orthorhombic MgSiSr [Pnma, No. 62] was studied in PET-OMAD-S (machine-learned potential), where its volume of the unit cell (12 atoms) equals 295.9 Å³ and its volume per atom equals 24.66 Å³. tetragonal Bi3Hg4K [P4/mmm, No. 123] was studied in SevenNet-l3i5 (machine-learned potential), where its unit-cell volume (Z = 1) equals 273.8 Å³ and its volume per atom equals 34.23 Å³. Within PET-MAD-S 1.6+D3(BJ) (machine-learned potential), Mo2S3Se [C2/m] is found to have a volume of the unit cell of 446.7 Å³, a number of formula units Z of 4 and a volume per atom of 18.61 Å³. Rb2CdO2 [I4/mmm] was studied in r2SCAN meta-GGA, where its cell volume equals 244.6 Å³ and its number of atoms in the cell equals 10. trigonal MnO6TeZn [P312, No. 149] was studied in r2SCAN+U+rVV10, where its unit cell volume (Z = 1) equals 95.40 Å³ and its volume per atom equals 10.60 Å³. tetragonal AuCuPd [I4mm, No. 107] was studied in DFT (PBEsol), where its cell volume (Z = 2) equals 85.65 Å³. rhombohedral Ir3Ti [R-3m, No. 166] was studied in r2SCAN meta-GGA, where its cell volume (hexagonal axes) equals 172.2 Å³, its number of formula units Z equals 3 and its volume per atom equals 14.35 Å³. rhombohedral Cd2SeTe [R3m, No. 160] was studied in bond-order (force field), where its unit cell volume (hexagonal axes, 12 atoms) equals 367.9 Å³. orthorhombic CsKP2Pt [Cmcm, No. 63] was studied in r2SCANh, where its conventional cell volume equals 570.6 Å³, its number of formula units Z equals 4 and its volume per atom equals 28.53 Å³. Within r2SCAN+rVV10, tetragonal AlFe2GaIr4 [P4/mmm, No. 123] is found to have a cell volume V of 107.9 Å³ and a number of atoms in the cell of 8. monoclinic AgSr2 [C2/m, No. 12] was studied in PET-OMAD-S (machine-learned potential), where its cell volume (12 atoms) equals 451.9 Å³ and its volume per atom equals 37.66 Å³. BaY2Zr [P-6m2] was studied in DFT (PBEsol), where its volume of the conventional unit cell (Z = 1) equals 127.4 Å³ and its volume per atom equals 31.85 Å³. Within PET-OMat-S (machine-learned potential), orthorhombic Co3Ir3W2 [Amm2, No. 38] is found to have a cell volume of 214.1 Å³, a number of formula units Z of 2 and a volume per atom of 13.38 Å³. Within DFT (PBE), B2 HfOs is found to have a unit cell volume (2 atoms) of 34.65 Å³. Within vdW-DF3-opt2, monoclinic P4SSe5 [Cm, No. 8] is found to have a unit cell volume of 494.8 Å³ and a number of formula units Z of 2. Within DFT (PBE), rhombohedral Co2NiRuSi8 [R3m, No. 160] is found to have a unit cell volume (hexagonal axes) of 485.6 Å³ and a number of atoms in the cell of 36. trigonal Al2As2BiIn [P3m1, No. 156] was studied in DFT (PBEsol), where its unit-cell volume (Z = 1) equals 163.4 Å³. trigonal AlGaN2 [P3m1, No. 156] was studied in DFT (PBE), where its cell volume equals 134.3 Å³ and its number of formula units Z equals 3. Within PET-MAD-S 1.6 (machine-learned potential), tetragonal C4HfMo2V [P4/mmm, No. 123] is found to have a unit cell volume of 83.72 Å³ and a number of atoms in the cell of 8. hexagonal Fe3GeZr2 [P63/mmc, No. 194] was studied in r2SCAN meta-GGA, where its unit cell volume equals 181.1 Å³ and its number of atoms in the cell equals 12. tetragonal Al2O6Sr3 [I4/mmm, No. 139] was studied in rigid-ion Morse (force field), where its unit-cell volume equals 287.1 Å³ and its number of formula units Z equals 2. orthorhombic InNY3 [Cmcm, No. 63] was studied in r2SCAN meta-GGA, where its unit-cell volume equals 458.8 Å³ and its number of atoms in the cell equals 20. rhombohedral N8Y5Zr3 [R-3m, No. 166] was studied in r2SCAN meta-GGA, where its conventional cell volume (hexagonal axes) equals 647.0 Å³ and its number of atoms in the cell equals 48. Within r2SCAN meta-GGA, InNaO [P4/mmm] is found to have a unit-cell volume of 49.61 Å³, a number of formula units Z of 1 and a volume per atom of 16.54 Å³. hexagonal LiPd [P-6m2, No. 187] was studied in DFT (PBEsol), where its volume of the conventional unit cell equals 26.98 Å³ and its number of formula units Z equals 1. Within DFT (PBEsol), alpha-Sn [Fd-3m] is found to have a volume of the conventional unit cell (8 atoms) of 277.5 Å³. Within HISS, orthorhombic AlCaMg [Imma, No. 74] is found to have a unit cell volume (Z = 4) of 296.4 Å³. orthorhombic AlF7Mn [Pmmn, No. 59] was studied in r2SCAN+U, where its unit cell volume (36 atoms) equals 547.2 Å³ and its volume per atom equals 15.20 Å³. cubic AlH6NaSr [F-43m, No. 216] was studied in DFT (PBEsol), where its cell volume V (36 atoms) equals 390.3 Å³. Within r2SCAN meta-GGA, orthorhombic PRu2Ta [Pnma, No. 62] is found to have a cell volume of 224.3 Å³, a number of formula units Z of 4 and a volume per atom of 14.02 Å³. Within MACE-MPA-0 (machine-learned potential), monoclinic Cu3Mn2 [C2/m, No. 12] is found to have a cell volume V of 128.2 Å³ and a number of formula units Z of 2. Within r2SCAN+U, orthorhombic CuO4VZn [Imma, No. 74] is found to have a volume of the unit cell of 294.8 Å³, a number of formula units Z of 4 and a volume per atom of 10.53 Å³.